Computed values

CdMnGeO₄ (Imma)
functional: r2SCAN+U+rVV10
unit cell volume (56 atoms): 674.2 Å³

rutile WO₂
functional: GGA-PBE
unit cell volume (6 atoms): 66.80 Å³

Ir₅RhSi₄ (C2/m)
functional: HSE
unit cell volume: 277.7 Å³
number of atoms in the cell: 20

Bi₃VO₇ (P1̄)
functional: r²SCAN
unit cell volume: 687.7 Å³
number of atoms in the cell: 44

In3AlP2SbAs (Cm)
functional: GGA-PBEsol
unit cell volume: 429.2 Å³
number of formula units Z: 2
volume per atom: 26.82 Å³

ScGaN2 (R-3m)
functional: GGA-PBEsol
unit cell volume (hexagonal axes, 12 atoms): 123.6 Å³

Al₄As₃P (P4̄3m)
functional: r²SCAN
unit cell volume: 178.6 Å³
number of atoms in the cell: 8

MgSc₂Fe (P4/mmm)
functional: r²SCAN
unit cell volume: 77.11 Å³
number of formula units Z: 1